First-principles data

[DFT (r2SCAN)] La-Ir-Au-Ga compound LaIrAuGa2 in P4/nmm, #129: worst-axis ρ0λ = 31.7 ×10⁻¹⁶ Ω m²
[DFT (r2SCAN)] yttrium iridium indium germanide Y3IrIn3Ge2 in P-62m, #189: worst-axis ρ0λ = 42.0 ×10⁻¹⁶ Ω m²
[r2SCAN+rVV10] CuMgIn2Te4 in I-42m: worst-axis ρ0λ = 45.2 ×10⁻¹⁶ Ω m²
[DFT (r2SCAN)] Co-Au-Sn compound CoAuSn4 in P4/mmm, #123: worst-axis ρ0λ = 16.5 ×10⁻¹⁶ Ω m², transport spin polarization Pt = 46 %